r²SCAN, with independent particles gives Zr₂Ru₃Ga₉ (Cmcm) a k (film, λ = 365 nm) of 2.53 and a thin-film refractive index (n) at λ = 365 nm of 3.12.

r²SCAN, with independent particles predicts that cubic perovskite SrFeO3 (Pm-3m) has a k (film, λ = 365 nm) of 1.77 and a thin-film refractive index (n) at λ = 365 nm of 1.04.

r²SCAN, with independent particles predicts that La₃Ni₂Ge₂ (Immm) has a k (film, λ = 365 nm) of 2.19 and a thin-film refractive index (n) at λ = 365 nm of 2.24.